Simulation summary

r2SCAN gives tetragonal Ba1 Pt1 Si3 (I4mm) a density of 7.02 g/cm³, an energy above competing phases of 14 meV/atom, a cohesive energy of 4.99 eV/atom and a states at Fermi level of 0.33 per eV per atom.
r2SCAN+rVV10 predicts that tetragonal Sb1 Sc1 Zr2 (I-4) has a density of 6.28 g/cm³, an energy above competing phases of 22 meV/atom, a cohesive energy of 5.36 eV/atom and a states at Fermi level of 0.78 per eV per atom.
r2SCAN predicts that tetragonal As1 Ga3 N2 (I-4m2) has a density of 5.935 g/cm³, a mean distance to the nearest neighbour of 2.068 Å, a lattice constant a of 3.477 Å, a lattice constant c of 14.45 Å and a mean distance from the Ga site to its first shell of neighbours of 2.016 Å.
r2SCAN gives orthorhombic Ba1 Cu2 O5 V1 (P2₁2₁2₁) a density of 5.12 g/cm³, an energy above competing phases of 74 meV/atom and a cohesive energy of 5.23 eV/atom.